Calculated properties

DFT (r2SCAN) gives Sc$_8$Zr in Fmm2 a formation energy relative to the convex hull of 69 meV atom⁻¹, a cohesive energy (E$_{coh}$) of 4.15 eV atom⁻¹, a DOS at the Fermi level of 0.94 per eV per atom, a bare Sommerfeld coefficient of 19.98 mJ/(mol K²) and a D$_{calc}$ of 3.36 g/cc. DFT (r2SCAN) predicts that CaNi2GeAs in I4mm has a formation energy relative to the convex hull of 14 meV atom⁻¹, a cohesive energy (E$_{coh}$) of 4.29 eV atom⁻¹, a DOS at the Fermi level of 0.60 per eV per atom, a bare Sommerfeld coefficient of 7.10 mJ/(mol K²) and a D$_{calc}$ of 6.22 g/cc. Measurements on SiSr (Cmcm) find a density of 3.49 g/cm³ (X-ray). DFT (r2SCAN) gives SiSr in Immm a formation energy relative to the convex hull of 48 meV atom⁻¹, a cohesive energy (E$_{coh}$) of 3.73 eV atom⁻¹, a DOS at the Fermi level of 0.28 per eV per atom, a bare Sommerfeld coefficient of 1.30 mJ/(mol K²) and a D$_{calc}$ of 3.43 g/cc. DFT (r2SCAN) gives LaNiRhSbP in P4/nmm a formation energy relative to the convex hull of 120 meV atom⁻¹, a cohesive energy (E$_{coh}$) of 4.92 eV atom⁻¹, a DOS at the Fermi level of 0.43 per eV per atom, a bare Sommerfeld coefficient of 5.05 mJ/(mol K²), a D$_{calc}$ of 8.20 g/cc and a formation enthalpy with spin-orbit coupling of -0.925 eV atom⁻¹. DFT (r2SCAN) gives MoCo2Rh in Amm2 a formation energy relative to the convex hull of 94 meV atom⁻¹, a cohesive energy (E$_{coh}$) of 5.13 eV atom⁻¹, a DOS at the Fermi level of 0.59 per eV per atom, a bare Sommerfeld coefficient of 5.52 mJ/(mol K²) and a D$_{calc}$ of 10.46 g/cc. DFT (r2SCAN) gives Tm6SbO12 in R-3 a formation energy relative to the convex hull of 19 meV atom⁻¹, a DOS at the Fermi level of 0.41 per eV per atom, a bare Sommerfeld coefficient of 18.2 mJ/(mol K²), a D$_{calc}$ of 9.02 g/cc, a non-4f contribution to the total magnetic moment of 1 μB per formula unit and a formation enthalpy with spin-orbit coupling of -3.477 eV atom⁻¹. DFT (r2SCAN) gives SrPtAl6 in P4/mmm a formation energy relative to the convex hull of 0.0 meV atom⁻¹, a cohesive energy (E$_{coh}$) of 4.17 eV atom⁻¹, a DOS at the Fermi level of 0.27 per eV per atom, a bare Sommerfeld coefficient of 5.12 mJ/(mol K²), a D$_{calc}$ of 4.62 g/cc and a formation enthalpy with spin-orbit coupling of -0.538 eV atom⁻¹. DFT (r2SCAN) gives AgCa$_3$Ga$_3$Si$_2$ in P-62m a formation energy relative to the convex hull of 78 meV atom⁻¹, a cohesive energy (E$_{coh}$) of 3.47 eV atom⁻¹, a DOS at the Fermi level of 0.18 per eV per atom, a bare Sommerfeld coefficient of 3.69 mJ/(mol K²) and a D$_{calc}$ of 4.44 g/cc. DFT (r2SCAN) predicts that InPd$_2$Sc$_2$ in P4/mbm has a formation energy relative to the convex hull of 0.0 meV atom⁻¹, a cohesive energy (E$_{coh}$) of 4.60 eV atom⁻¹, a DOS at the Fermi level of 0.43 per eV per atom, a bare Sommerfeld coefficient of 5.10 mJ/(mol K²) and a D$_{calc}$ of 7.31 g/cc. DFT (r2SCAN) predicts that FePd$_3$Sb$_8$ in R-3 has a formation energy relative to the convex hull of 47 meV atom⁻¹, a cohesive energy (E$_{coh}$) of 3.32 eV atom⁻¹, a DOS at the Fermi level of 0.28 per eV per atom, a bare Sommerfeld coefficient of 7.9 mJ/(mol K²), a D$_{calc}$ of 8.15 g/cc and a formation enthalpy with spin-orbit coupling of -0.210 eV atom⁻¹. DFT (r2SCAN) predicts that Hf$_2$MnS$_4$ in C2/m has a formation energy relative to the convex hull of 19 meV atom⁻¹, a cohesive energy (E$_{coh}$) of 5.53 eV atom⁻¹, a DOS at the Fermi level of 0.27 per eV per atom, a bare Sommerfeld coefficient of 4.48 mJ/(mol K²), a D$_{calc}$ of 6.67 g/cc and a formation enthalpy with spin-orbit coupling of -1.558 eV atom⁻¹. r²SCAN+rVV10 predicts that AgBaN in C2/m has a formation energy relative to the convex hull of 69 meV atom⁻¹, a cohesive energy (E$_{coh}$) of 3.84 eV atom⁻¹, a DOS at the Fermi level of 0.47 per eV per atom, a bare Sommerfeld coefficient of 3.33 mJ/(mol K²) and a D$_{calc}$ of 6.16 g/cc. DFT (r2SCAN) gives Mg$_3$Zn$_4$Zr in P4/mmm a formation energy relative to the convex hull of 46 meV atom⁻¹, a cohesive energy (E$_{coh}$) of 2.26 eV atom⁻¹, a DOS at the Fermi level of 0.31 per eV per atom, a bare Sommerfeld coefficient of 5.92 mJ/(mol K²) and a D$_{calc}$ of 5.09 g/cc. DFT (r2SCAN) gives MnNi$_3$Se$_4$ in P-43m a formation energy relative to the convex hull of 106 meV atom⁻¹, a cohesive energy (E$_{coh}$) of 3.80 eV atom⁻¹, a DOS at the Fermi level of 0.64 per eV per atom, a bare Sommerfeld coefficient of 12.00 mJ/(mol K²) and a D$_{calc}$ of 5.86 g/cc. DFT (r2SCAN) gives Cu$_3$Mn$_2$Pt$_3$ in Pmmm a formation energy relative to the convex hull of 53 meV atom⁻¹, a cohesive energy (E$_{coh}$) of 4.80 eV atom⁻¹, a DOS at the Fermi level of 0.26 per eV per atom, a bare Sommerfeld coefficient of 4.80 mJ/(mol K²), a D$_{calc}$ of 13.39 g/cc and a formation enthalpy with spin-orbit coupling of -0.390 eV atom⁻¹. DFT (r2SCAN) gives Hf3Fe7Co2 in R-3m a formation energy relative to the convex hull of 81 meV atom⁻¹, a cohesive energy (E$_{coh}$) of 5.27 eV atom⁻¹, a DOS at the Fermi level of 0.68 per eV per atom, a bare Sommerfeld coefficient of 19.2 mJ/(mol K²), a D$_{calc}$ of 10.47 g/cc and a formation enthalpy with spin-orbit coupling of -0.177 eV atom⁻¹. DFT (r2SCAN) gives B$_5$La$_2$ in P2$_1$/c a formation energy relative to the convex hull of 14 meV atom⁻¹, a cohesive energy (E$_{coh}$) of 6.09 eV atom⁻¹, a DOS at the Fermi level of 0.28 per eV per atom, a bare Sommerfeld coefficient of 4.69 mJ/(mol K²) and a D$_{calc}$ of 5.49 g/cc. DFT (r2SCAN) predicts that MnPdSe4Ti in Cm, No. 8 has a formation energy relative to the convex hull of 88 meV atom⁻¹, a cohesive energy (E$_{coh}$) of 4.01 eV atom⁻¹, a DOS at the Fermi level of 0.49 per eV per atom, a bare Sommerfeld coefficient of 8.12 mJ/(mol K²) and a D$_{calc}$ of 6.17 g/cc. DFT (r2SCAN) predicts that Al$_4$Co$_3$Mn in P4/mmm has a formation energy relative to the convex hull of 12 meV atom⁻¹, a cohesive energy (E$_{coh}$) of 4.44 eV atom⁻¹, a DOS at the Fermi level of 0.32 per eV per atom, a bare Sommerfeld coefficient of 6.08 mJ/(mol K²) and a D$_{calc}$ of 5.94 g/cc. DFT (r2SCAN) gives AuPt$_2$Zn in P4/mmm a formation energy relative to the convex hull of 34 meV atom⁻¹, a cohesive energy (E$_{coh}$) of 4.37 eV atom⁻¹, a DOS at the Fermi level of 0.35 per eV per atom, a bare Sommerfeld coefficient of 3.32 mJ/(mol K²), a D$_{calc}$ of 17.76 g/cc and a formation enthalpy with spin-orbit coupling of -0.284 eV atom⁻¹. DFT (r2SCAN) predicts that CoNiTa$_4$ in P4/mcc has a formation energy relative to the convex hull of 0.0 meV atom⁻¹, a cohesive energy (E$_{coh}$) of 7.08 eV atom⁻¹, a DOS at the Fermi level of 0.98 per eV per atom, a bare Sommerfeld coefficient of 13.80 mJ/(mol K²), a D$_{calc}$ of 15.14 g/cc and a formation enthalpy with spin-orbit coupling of -0.229 eV atom⁻¹. DFT (r2SCAN) gives AlCu$_7$ in Fm-3m a formation energy relative to the convex hull of 9 meV atom⁻¹, a cohesive energy (E$_{coh}$) of 3.95 eV atom⁻¹, a DOS at the Fermi level of 0.25 per eV per atom, a bare Sommerfeld coefficient of 4.72 mJ/(mol K²) and a D$_{calc}$ of 8.32 g/cc. DFT (r2SCAN) gives U2In3Sn3 in Pmmm a formation energy relative to the convex hull of 0.0 meV atom⁻¹, a cohesive energy (E$_{coh}$) of 3.79 eV atom⁻¹, a DOS at the Fermi level of 0.57 per eV per atom, a bare Sommerfeld coefficient of 10.72 mJ/(mol K²), a D$_{calc}$ of 9.67 g/cc and a formation enthalpy with spin-orbit coupling of -0.296 eV atom⁻¹. DFT (r2SCAN) predicts that SrZn$_6$ in Pnma has a formation energy relative to the convex hull of 66 meV atom⁻¹, a cohesive energy (E$_{coh}$) of 1.70 eV atom⁻¹, a DOS at the Fermi level of 0.27 per eV per atom, a bare Sommerfeld coefficient of 4.41 mJ/(mol K²) and a D$_{calc}$ of 6.57 g/cc. DFT (r2SCAN) predicts that Al$_2$V$_5$W in Pbam has a formation energy relative to the convex hull of 89 meV atom⁻¹, a cohesive energy (E$_{coh}$) of 4.98 eV atom⁻¹, a DOS at the Fermi level of 0.73 per eV per atom, a bare Sommerfeld coefficient of 13.84 mJ/(mol K²), a D$_{calc}$ of 7.31 g/cc and a formation enthalpy with spin-orbit coupling of -0.159 eV atom⁻¹. DFT (r2SCAN) gives LaFe9Al4 in I4/mcm a formation energy relative to the convex hull of 55 meV atom⁻¹, a cohesive energy (E$_{coh}$) of 4.48 eV atom⁻¹, a DOS at the Fermi level of 0.64 per eV per atom, a bare Sommerfeld coefficient of 21.0 mJ/(mol K²) and a D$_{calc}$ of 6.14 g/cc. DFT (r2SCAN) predicts that ZnZr in Pnma has a formation energy relative to the convex hull of 48 meV atom⁻¹, a cohesive energy (E$_{coh}$) of 3.86 eV atom⁻¹, a DOS at the Fermi level of 0.55 per eV per atom, a bare Sommerfeld coefficient of 2.60 mJ/(mol K²) and a D$_{calc}$ of 6.98 g/cc. DFT (r2SCAN) predicts that Ru$_2$VZr in Fm-3m has a formation energy relative to the convex hull of 111 meV atom⁻¹, a cohesive energy (E$_{coh}$) of 6.15 eV atom⁻¹, a DOS at the Fermi level of 0.55 per eV per atom, a bare Sommerfeld coefficient of 5.20 mJ/(mol K²) and a D$_{calc}$ of 9.26 g/cc. DFT (r2SCAN) gives Al$_2$Ga$_9$Mg in P4/mmm a formation energy relative to the convex hull of 112 meV atom⁻¹, a cohesive energy (E$_{coh}$) of 2.80 eV atom⁻¹, a DOS at the Fermi level of 0.37 per eV per atom, a bare Sommerfeld coefficient of 10.4 mJ/(mol K²) and a D$_{calc}$ of 5.61 g/cc. DFT (r2SCAN) predicts that HfNi$_9$V$_2$ in P4/mmm has a formation energy relative to the convex hull of 70 meV atom⁻¹, a cohesive energy (E$_{coh}$) of 5.04 eV atom⁻¹, a DOS at the Fermi level of 0.77 per eV per atom, a bare Sommerfeld coefficient of 21.8 mJ/(mol K²), a D$_{calc}$ of 9.69 g/cc and a formation enthalpy with spin-orbit coupling of -0.247 eV atom⁻¹. DFT (r2SCAN) predicts that Au$_3$Sc$_2$Zn in P-3m1 has a formation energy relative to the convex hull of 64 meV atom⁻¹, a cohesive energy (E$_{coh}$) of 4.01 eV atom⁻¹, a DOS at the Fermi level of 0.48 per eV per atom, a bare Sommerfeld coefficient of 6.84 mJ/(mol K²), a D$_{calc}$ of 11.4 g/cc and a formation enthalpy with spin-orbit coupling of -0.729 eV atom⁻¹. r²SCAN+U+rVV10 predicts that Br$_8$LiMn$_3$ in R-3m has a formation energy relative to the convex hull of 23 meV atom⁻¹, a DOS at the Fermi level of 0.73 per eV per atom, a bare Sommerfeld coefficient of 20.8 mJ/(mol K²) and a D$_{calc}$ of 4.35 g/cc.